orthorhombic Ca4Au3Sn (space group No. 25) | r²SCAN | CIE L* 75 | CIELAB a* 4 | colour coordinate b* 3 | metric chroma C*ab 5
monoclinic Tl2CuPaSe4 (space group No. 10) | r2SCAN+rVV10 | electron effective mass at 8° from the normal to the ab plane 0.92 mₑ | electron effective mass at 8° from the a axis 2.6 mₑ | electron mass parallel to the b-axis 3.6 mₑ
hexagonal Ta4GeB2As (space group No. 187) | r²SCAN | bulk modulus B0 208 GPa
LaY3As4 (space group Cmmm), neutral Y-on-La antisite, 32-atom cell, from the pure elements | PET-OMAD-S (machine-learned potential) | defect formation enthalpy ΔHf -0.48 eV
tetragonal YZrRhIr (space group No. 99) | r²SCAN | C_abs/V of a small sphere in water (400–700 nm) 17 μm²/μm³ | C_abs/V of a small sphere in water (700–1350 nm) 6.9 μm²/μm³
orthorhombic Ba2CuF6 (space group No. 64), (110) surface, F termination above Ba, from the bulk band edges | HSE | surface electron affinity χ 2.18 eV
Y2RuB6 (space group Pbam) | r²SCAN | mean atomic volume 10.7 Å³/atom
monoclinic SrCuZnF6 (space group No. 5) | r²SCAN | closest Cu–F contact distance 1.87 angstrom | closest Zn–F contact distance 1.96 angstrom | closest Sr–F contact distance 2.43 angstrom
Pm-3m KZnF3(100) on P42/nmc ZrO2(001) | r2SCAN+rVV10 with HSE06 band edges | hole barrier from the film into the substrate -0.268 eV | electron barrier from the substrate into the film 0.417 eV
monoclinic MnPd3Ga (space group No. 15) | r²SCAN | Ga quadrupolar coupling constant CQ (absolute value) 8.41 MHz | highest-frequency Ga NQR line 4.34 MHz
Zr2TiPd4As4 (space group Pm), holes | r2SCAN + SOC (remark: The undoped crystal's own electrons and holes change the coefficient by 10 μV/K or more up to 10²⁰ per cm³ at 300 K, up to 10²¹ at 600 K and up to 10²¹ at 900 K, and the second set's often at heavier doping and lower temperature too. Those values, of which some even have their sign reversed, hang on the overlap, and on giving electrons and holes the same relaxation time. r2SCAN can close a real gap. HSE06 gives these bands no gap) | Seebeck coefficient (1e+18 cm⁻³ doping, 300 K) -3 uV/K | Seebeck coefficient (1e+19 cm⁻³ doping, 300 K) -2 uV/K | Seebeck coefficient (1e+20 cm⁻³ doping, 300 K) 1 uV/K | Seebeck coefficient (1e+21 cm⁻³ doping, 300 K) 24 uV/K
orthorhombic Fe3OF5 (space group No. 31) | r2SCAN+U | a-axis hole effective mass 3.4 mₑ